With OFR2, we obtain for PbTaSe2 (P-6m2) a unit cell volume of 95.16 Å³ and a number of formula units Z of 1.